{"formula": "HBO2", "sg": "P1", "xc": "r2SCANh", "volume of the conventional unit cell [Å³]": 110.6, "number of formula units Z": 4}
{"formula": "As4In5Sb", "sg": "I-4m2, #119", "xc": "PET-OMAD-S (machine-learned potential)", "volume of the conventional unit cell [Å³]": 589.4, "number of atoms in the cell": 20, "volume per atom [Å³]": 29.47}
{"formula": "AuPSe4", "sg": "P-1, #2", "xc": "rev-vdW-DF2", "volume of the conventional unit cell [Å³]": 339.2, "number of formula units Z": 2, "volume per atom [Å³]": 28.27}
{"formula": "ScTiN", "sg": "Pnma", "xc": "DFT (r2SCAN)", "volume of the conventional unit cell [Å³]": 171.2, "number of atoms in the cell": 12}
{"formula": "AuCa2MgN", "sg": "P4/mmm, #123", "xc": "DFT (PBEsol)", "volume of the conventional unit cell [Å³]": 97.21, "number of atoms in the cell": 5}
{"formula": "Sn2SSe3", "sg": "P-6m2", "xc": "PBE+D3(BJ)", "volume of the conventional unit cell (12 atoms) [Å³]": 282.2, "volume per atom [Å³]": 23.52}
{"formula": "Mo2O6V3", "sg": "C2/m, #12", "xc": "r2SCAN+U", "volume of the conventional unit cell [Å³]": 243.3, "number of formula units Z": 2, "volume per atom [Å³]": 11.06}
{"formula": "Al5As5InSb", "sg": "Cm, #8", "xc": "MACE-MPA-0 (machine-learned potential)", "volume of the conventional unit cell [Å³]": 605.2, "number of formula units Z": 2}
{"formula": "Al4CoCu", "sg": "I422, #97", "xc": "MACE-MPA-0 (machine-learned potential)", "volume of the conventional unit cell [Å³]": 170.5, "number of atoms in the cell": 12}
{"formula": "Hf4N", "sg": "Cmmm", "xc": "PET-OMat-S (machine-learned potential)", "volume of the conventional unit cell (10 atoms) [Å³]": 186.0}
{"formula": "Ge4MoTaTi6", "sg": "C2/m, #12", "xc": "MACE-MPA-0 (machine-learned potential)", "volume of the conventional unit cell [Å³]": 379.0, "number of formula units Z": 2, "volume per atom [Å³]": 15.79}
{"formula": "AgAl5S8", "sg": "F-43m, #216", "xc": "DFT (r2SCAN)", "volume of the conventional unit cell [Å³]": 1037, "number of formula units Z": 4, "volume per atom [Å³]": 18.51}
{"formula": "HfN2Y", "sg": "R-3m, #166", "xc": "optB88-vdW", "volume of the conventional unit cell (hexagonal axes) [Å³]": 155.3, "number of atoms in the cell": 12, "volume per atom [Å³]": 12.94}
{"formula": "Ir4MgSc", "sg": "F-43m, #216", "xc": "DFT (r2SCAN)", "volume of the conventional unit cell [Å³]": 394.8, "number of atoms in the cell": 24}
{"formula": "Al2InO6Sc", "sg": "R3, #146", "xc": "MACE-MPA-0 (machine-learned potential)", "volume of the conventional unit cell (hexagonal axes, 30 atoms) [Å³]": 309.0, "volume per atom [Å³]": 10.30}
{"formula": "ScTi5", "sg": "C2/c", "xc": "DFT (r2SCAN)", "volume of the conventional unit cell (24 atoms) [Å³]": 433.0}
{"formula": "HfSi2 (hafnium disilicide)", "sg": "P6_222, #180", "xc": "hybrid DFT (HSE06)", "volume of the conventional unit cell (9 atoms) [Å³]": 144.3}
{"formula": "Mg3Pt2Al4", "sg": "C2/m", "xc": "BEEF-vdW", "volume of the conventional unit cell [Å³]": 312.0, "number of formula units Z": 2}
{"formula": "Al3AsGaN3", "sg": "P3m1, #156", "xc": "SCAN+rVV10", "volume of the conventional unit cell [Å³]": 104.4, "number of formula units Z": 1, "volume per atom [Å³]": 13.05}
{"formula": "Ga6La2Y", "sg": "R-3m, #166", "xc": "BEEF-vdW", "volume of the conventional unit cell (hexagonal axes) [Å³]": 629.6, "number of formula units Z": 3}
{"formula": "CoLaP", "sg": "I4_1md, #109", "xc": "PET-OMat-S (machine-learned potential)", "volume of the conventional unit cell (12 atoms) [Å³]": 227.3}
{"formula": "LiNb2O5", "sg": "Cmcm", "xc": "r2SCANh", "volume of the conventional unit cell (Z = 4) [Å³]": 399.0}
{"formula": "Al4CdP4S", "sg": "R3m, #160", "xc": "DFT-LDA", "volume of the conventional unit cell (hexagonal axes, Z = 3) [Å³]": 620.7, "volume per atom [Å³]": 20.69}
{"formula": "O8Si2V3", "sg": "Cmce, #64", "xc": "hybrid DFT (HSE06)", "volume of the conventional unit cell (52 atoms) [Å³]": 523.1}